{"formula": "Sr2OTe", "sg": "P4/nmm", "case": "at 300 K", "xc": "r2SCAN+rVV10", "lattice thermal conductivity (a) [W/(m K)]": 5.2, "lattice thermal conductivity (b) [W/(m K)]": 5.2, "lattice thermal conductivity (c) [W/(m K)]": 3.4}
{"formula": "YGa3", "sg": "P63/mmc", "xc": "r2SCAN+rVV10", "net moment [μB per atom]": 0.0}
{"formula": "CuSbAs2", "sg": "I-42d", "xc": "r2SCAN", "net moment [μB per atom]": 0.0}
{"formula": "Zr3Pd4Bi4", "sg": "I-42m", "xc": "HSE06", "calculated band gap [eV]": 0.6}